Computed values

Q: What does a learned potential give for amorphous silicon titanium oxynitride (Si0.93Ti0.07O1.381N0.413)?
A: The density is 2.503 g/cm³, the number density is 73.441 atoms/nm³ and the mean coordination of the cations is 4.031.

Q: What does DFT (r2SCAN) give for LaCeAl2O6 in I-42m?
A: The density is 6.58 g/cm³, the energy above competing phases is 3 meV/atom and the cohesive energy is 6.80 eV/atom.

Q: What does r²SCAN+D3(BJ) give for Y2GeBr2 in R-3m?
A: The density is 4.742 g/cm³, the mean distance to the nearest neighbour is 2.895 Å, the lattice constant a is 4.116 Å, the lattice constant c is 29.37 Å and the mean distance from the Ge site to its 6 nearest neighbours is 2.858 Å.

Q: What does DFT (r2SCAN) give for NiGe2P3 in Cm?
A: The density is 4.460 g/cm³, the mean distance to the nearest neighbour is 2.235 Å, the lattice constant a is 6.418 Å, the lattice constant b is 11.10 Å, the lattice constant c is 6.564 Å and the β of the conventional cell is 109.0 °.

Task: estimate the DFT (r2SCAN) result for MnPt6Zn in P4/mmm.
Answer: density 18.01 g/cm³, mean distance to the nearest neighbour 2.757 Å, lattice constant a 3.909 Å, lattice constant c 7.789 Å and mean distance from the Mn site to its 12 nearest neighbours 2.763 Å

Q: What does DFT (r2SCAN) give for chalcopyrite lithium gallium ditelluride?
A: The density is 4.59 g/cm³, the energy above competing phases is -30 meV/atom and the cohesive energy is 2.98 eV/atom.

Q: What does DFT (r2SCAN) give for spinel MgRh2O4 in Fd-3m?
A: The density is 6.26 g/cm³, the energy above competing phases is -7 meV/atom and the cohesive energy is 4.91 eV/atom.

Task: estimate the DFT (r2SCAN) result for amorphous Fe0.64B0.22Si0.14 (remark: a learned potential made the glass).
Answer: density 6.757 g/cm³, mean coordination 11.8, mean bond length 2.445 Å and formation energy -0.054 eV/atom

Task: estimate the r²SCAN+rVV10 result for amorphous Te0.81In0.19.
Answer: density 5.745 g/cm³, mean coordination 2.819 and mean bond length 2.870 Å

Q: What does DFT (r2SCAN) give for Sc2CoZn in Fm-3m?
A: The density is 5.19 g/cm³, the energy above competing phases is 48 meV/atom, the cohesive energy is 3.89 eV/atom and the states at Fermi level is 0.53 per eV per atom.

Q: What does DFT (r2SCAN) give for TaNiSi in P-6m2?
A: The density is 11.04 g/cm³, the mean distance to the nearest neighbour is 2.418 Å, the lattice constant a is 3.924 Å, the lattice constant c is 3.021 Å and the mean distance from the Si site to its 3 nearest neighbours is 2.265 Å.

Task: estimate the DFT (r2SCAN) result for TlBa2NbO6 in Fm-3m.
Answer: density 7.40 g/cm³, energy above competing phases -25 meV/atom and cohesive energy 5.56 eV/atom

Q: What does DFT (r2SCAN) give for Mn2CoAl in F-43m (+0.5% uniaxial deformation along [001])?
A: The density is 6.309 g/cm³, the mean distance to the nearest neighbour is 2.558 Å, the shortest distance from Al to its first shell of neighbours is 2.558 Å, the longest distance from Al to its first shell of neighbours is 2.558 Å and the mean transverse strain is -0.232 %.

Task: estimate the DFT (r2SCAN) result for YMgIn in P-62m.
Answer: density 4.98 g/cm³, energy above competing phases -86 meV/atom, cohesive energy 3.27 eV/atom and states at Fermi level 0.13 per eV per atom

Task: estimate the DFT (r2SCAN) result for PaOs3B in Pm-3m.
Answer: density 18.12 g/cm³, energy above competing phases 15 meV/atom, cohesive energy 7.79 eV/atom and states at Fermi level 0.24 per eV per atom

Q: What does r²SCAN+U give for copper sesquioxide in R-3c?
A: The density is 6.18 g/cm³ and the energy above competing phases is 168 meV/atom.

Task: estimate the DFT (r2SCAN) result for Sc9MgZr2 in P4/mmm.
Answer: density 3.46 g/cm³

Q: What does DFT (r2SCAN) give for amorphous W63Zr29N8 (remark: a learned potential made the glass)?
A: The density is 13.606 g/cm³, the mean coordination is 12.073, the mean bond length is 2.936 Å and the formation energy is 0.104 eV/atom.

Q: What does DFT (r2SCAN) give for CsNaSi6As6 in P21/m?
A: The density is 3.32 g/cm³ and the cohesive energy is 3.67 eV/atom.

Task: estimate the hybrid DFT (HSE06) result for GaAl2InPAs3 in Pm.
Answer: density 4.360 g/cm³, mean distance to the nearest neighbour 2.441 Å, lattice constant a 5.733 Å, lattice constant b 4.047 Å, lattice constant c 8.114 Å and β of the conventional cell 90.14 °

Q: What does r²SCAN+rVV10 give for ZrAg4As3 in Pm?
A: The density is 8.43 g/cm³, the energy above competing phases is 54 meV/atom, the cohesive energy is 3.80 eV/atom and the states at Fermi level is 0.22 per eV per atom.

Q: What does r²SCAN+rVV10 give for Zn4TeSe3 in P-43m?
A: The density is 5.46 g/cm³, the energy above competing phases is 20 meV/atom and the cohesive energy is 2.90 eV/atom.

Task: estimate the DFT (r2SCAN) result for Fr2TlInCl6 in Fm-3m.
Answer: density 4.703 g/cm³, mean distance to the nearest neighbour 2.863 Å, lattice constant a 11.14 Å and mean distance from the Cl site to its first shell of neighbours 2.529 Å

Task: estimate the r²SCAN+rVV10 result for amorphous Sn0.48Zn0.37Ge0.15O1.63 (remark: a learned potential made the glass).
Answer: density 6.087 g/cm³, Young's modulus 111.288 GPa, mean coordination of the cations 5.150, mean bond length 2.011 Å and formation energy -1.703 eV/atom

Q: What does r²SCAN+rVV10 give for ScCr2As2 in P-3m1?
A: The density is 5.74 g/cm³, the energy above competing phases is 55 meV/atom, the cohesive energy is 4.32 eV/atom and the states at Fermi level is 0.16 per eV per atom.

Task: estimate the rVV10 result for CH3Cl in P2_1/c (under 4 GPa pressure).
Answer: density 1.763 g/cm³, mean distance to the nearest neighbour 1.232 Å, shortest distance from Cl to its first shell of neighbours 1.800 Å, longest distance from Cl to its first shell of neighbours 1.800 Å and change in volume -21.45 %

Q: What does r²SCAN+rVV10 give for amorphous Si0.52Al0.25B0.23O1.76 (remark: a learned potential made the glass)?
A: The density is 2.281 g/cm³, the Young's modulus is 58.296 GPa, the mean coordination of the cations is 3.795, the mean bond length is 1.605 Å and the formation energy is -2.898 eV/atom.

Task: estimate the DFT (r2SCAN) result for Y7O6F9 in P2/c (spin polarization neglected).
Answer: density 5.09 g/cm³ and cohesive energy 6.68 eV/atom

Task: estimate the DFT (r2SCAN) result for Y3Ir2Zn in P4/mmm.
Answer: density 9.556 g/cm³, mean distance to the nearest neighbour 2.973 Å, lattice constant a 3.441 Å, lattice constant c 10.52 Å and mean distance from the Zn site to its 14 nearest neighbours 3.240 Å

Task: estimate the DFT (r2SCAN) result for RbSnAs in P3m1.
Answer: density 4.556 g/cm³, mean distance to the nearest neighbour 2.969 Å, lattice constant a 4.179 Å, lattice constant c 6.726 Å and mean distance from the Rb site to its 3 nearest neighbours 3.420 Å

Task: estimate the r²SCAN+rVV10 result for LiHg32Be6MoSe40 in P-4.
Answer: density 7.62 g/cm³, energy above competing phases 64 meV/atom, cohesive energy 2.37 eV/atom and states at Fermi level 0.05 per eV per atom

Experiment gives AlN (P63mc) a density of 3.25 g/cm³ (wurtzite, 300 K) and a cohesive energy of 5.8 eV per atom (wurtzite).
Q: What does DFT (r2SCAN) give for w-aluminium nitride?
A: The density is 3.27 g/cm³, the energy above competing phases is -1623 meV/atom and the cohesive energy is 5.82 eV/atom.